Calculated properties

[derived from diffusion Monte Carlo on cohesion (with LDA's fixed nodes) and from the RPA on formation and cohesion (on r²SCAN's orbitals)] Ba3Sr4O7 [R-3m, no. 166]: RPA underestimation of the cohesive energy = 0.16 eV/atom
[derived from diffusion Monte Carlo on cohesion (with LDA's fixed nodes) and from the RPA on formation and cohesion (on r²SCAN's orbitals)] Al4Si4C7 [R-3m, no. 166]: RPA underestimation of the cohesive energy = 0.35 eV/atom